PBEsol+DMFT predicts that C11b Cr2Al (space group I4/mmm) (at 6 GPa) has a largest screened d-shell local moment in the paramagnetic phase of 0.258 μ_B, a max. instantaneous d moment of 1.931 μ_B and a quasiparticle mass enhancement of 1.317.
PBEsol+DMFT gives Ta$_{2}$NbCN$_{2}$ (space group P3m1) a largest screened d-shell local moment in the paramagnetic phase of 0.078 μ_B and a max. instantaneous d moment of 1.622 μ_B.
PBEsol+DMFT predicts that RhGe4 (space group P3121) has a largest screened d-shell local moment in the paramagnetic phase of 0.041 μ_B, a max. instantaneous d moment of 1.191 μ_B and a quasiparticle mass enhancement of 1.014.
PBEsol+DMFT gives the (11-20) surface of Cr2AlC (space group R3m) (4.2 Å film) a largest screened d-shell local moment in the paramagnetic phase of 1.877 μ_B and a max. instantaneous d moment of 2.595 μ_B.
PBEsol+DMFT predicts that CoGe$_{2}$ (space group Cmce) has a largest screened d-shell local moment in the paramagnetic phase of 0.105 μ_B, a max. instantaneous d moment of 1.352 μ_B and a quasiparticle mass enhancement of 1.238.
PBEsol+DMFT gives InFeIr$_{2}$ (space group Fm$\bar{3}$m) a largest screened d-shell local moment in the paramagnetic phase of 2.965 μ_B and a max. instantaneous d moment of 3.091 μ_B.
PBEsol+DMFT gives MnInGe (space group I4mm) a largest screened d-shell local moment in the paramagnetic phase of 2.942 μ_B and a max. instantaneous d moment of 3.235 μ_B.
PBEsol+DMFT predicts that the (11-20) surface of Mn4AlC2As (space group P-6m2) (5.8 Å film) has a largest screened d-shell local moment in the paramagnetic phase of 2.267 μ_B and a max. instantaneous d moment of 2.783 μ_B.
PBEsol+DMFT gives a sodium atom occupying a barium lattice site in cubic BaMoO$_{3}$ (doped with 12.5% sodium) a largest screened d-shell local moment in the paramagnetic phase of 0.414 μ_B and a max. instantaneous d moment of 1.752 μ_B.
PBEsol+DMFT gives a sulfur atom occupying a chlorine lattice site in Cu$_{2}$Te$_{2}$O$_{5}$Cl$_{2}$ (space group P$\bar{4}$) (doped with 25% sulfur) (remark: not the ground state) a largest screened d-shell local moment in the paramagnetic phase of 0.842 μ_B and a max. instantaneous d moment of 0.931 μ_B.
PBEsol+DMFT gives TiTe (space group I41md) a largest screened d-shell local moment in the paramagnetic phase of 0.152 μ_B, a max. instantaneous d moment of 1.710 μ_B and a quasiparticle mass enhancement of 1.251.
PBEsol+DMFT gives FeRh2Al (space group P4/mmm) a largest screened d-shell local moment in the paramagnetic phase of 2.965 μ_B and a max. instantaneous d moment of 3.096 μ_B.
PBEsol+DMFT predicts that Ti$_{6}$MnP$_{2}$(10$\bar{1}$0) (space group P$\bar{6}$2m) (slab thickness = 17.6 Å) has a largest screened d-shell local moment in the paramagnetic phase of 0.458 μ_B, a max. instantaneous d moment of 1.948 μ_B and a quasiparticle mass enhancement of 1.278.
PBEsol+DMFT predicts that Mg2RuH6 (space group Fm-3m) (at 3 GPa) has a largest screened d-shell local moment in the paramagnetic phase of 0.016 μ_B and a max. instantaneous d moment of 1.196 μ_B.
PBEsol+DMFT gives a neutral manganese-on-rubidium antisite in Rb$_{2}$Mn$_{3}$Se$_{4}$ (space group Ibam) (calculated in a cell of 36 atoms) (remark: not the ground state) a largest screened d-shell local moment in the paramagnetic phase of 4.843 μ_B and a max. instantaneous d moment of 4.860 μ_B.
PBEsol+DMFT gives Sc$_{2}$TiInN (space group P4/mmm) a largest screened d-shell local moment in the paramagnetic phase of 0.422 μ_B, a max. instantaneous d moment of 1.633 μ_B and a quasiparticle mass enhancement of 1.310.
PBEsol+DMFT gives NbPt$_{2}$ (space group Immm) (biaxially strained by +1.6% in the (001) plane) a largest screened d-shell local moment in the paramagnetic phase of 0.097 μ_B, a max. instantaneous d moment of 1.723 μ_B and a quasiparticle mass enhancement of 1.063.
PBEsol+DMFT gives Co$_{2}$RuPdCu$_{3}$ (space group Fmm2) a largest screened d-shell local moment in the paramagnetic phase of 1.646 μ_B and a max. instantaneous d moment of 1.856 μ_B.
PBEsol+DMFT gives Y2ScNi9 (space group R-3m) a largest screened d-shell local moment in the paramagnetic phase of 0.132 μ_B, a max. instantaneous d moment of 1.017 μ_B and a quasiparticle mass enhancement of 1.539.
PBEsol+DMFT gives MnBiO$_{3}$ (space group Pm$\bar{3}$m) a largest screened d-shell local moment in the paramagnetic phase of 3.765 μ_B and a max. instantaneous d moment of 3.909 μ_B.
PBEsol+DMFT predicts that NiAs-type NbS (space group P63/mmc) (+1.5% biaxial strain in the (10-10) plane) has a largest screened d-shell local moment in the paramagnetic phase of 0.131 μ_B, a max. instantaneous d moment of 1.696 μ_B and a quasiparticle mass enhancement of 1.128.
PBEsol+DMFT predicts that Ba$_{3}$Ru$_{2}$O$_{7}$ (space group I4/mmm) has a largest screened d-shell local moment in the paramagnetic phase of 1.239 μ_B and a max. instantaneous d moment of 1.854 μ_B.
PBEsol+DMFT gives TaPd8 (space group I4/mmm) a largest screened d-shell local moment in the paramagnetic phase of 0.027 μ_B, a max. instantaneous d moment of 0.726 μ_B and a quasiparticle mass enhancement of 1.052.
PBEsol+DMFT predicts that HfRhNiCu (space group Pmmm) has a largest screened d-shell local moment in the paramagnetic phase of 0.024 μ_B, a max. instantaneous d moment of 1.169 μ_B and a quasiparticle mass enhancement of 1.087.